Calculated properties

compound & symmetry & functional & result \\
\hline
Sr2CuZn3Sn4 & P-4m2 & r2SCAN & unscreened plasma energy of free electrons 4.28 eV; least unscreened plasma energy over polarisations 2.89 eV; lowest plasmon 12.36 eV; sunlight absorbed by an opaque piece 41 %; daylight through a 10 nm film 20 %; width of hyperbolic range 0.24 eV \\
CrPt2Zn & I4/mmm, no. 139 & r2SCAN & unscreened plasma energy of free electrons 3.61 eV; least unscreened plasma energy over polarisations 3.01 eV; lowest plasmon 20.53 eV; plasmonic quality −ε1/ε2 at 633 nm 0.06; sunlight absorbed by an opaque piece 38 %; daylight through a 10 nm film 13 % \\
Sm3Rh2 & R-3, no. 148 & r2SCAN & unscreened plasma energy of free electrons 1.96 eV; lowest plasmon 10.89 eV; sunlight absorbed by an opaque piece 42 %; daylight through a 10 nm film 18 %; width of hyperbolic range 0.00 eV; mean interband ε2 from 800 to 2500 nm 39 \\
Sc4GaGeN2 & P-6m2, no. 187 & r2SCAN & unscreened plasma energy of free electrons 3.95 eV; least unscreened plasma energy over polarisations 1.28 eV; lowest plasmon 13.81 eV; plasmonic quality −ε1/ε2 at 633 nm 0.07; sunlight absorbed by an opaque piece 45 % \\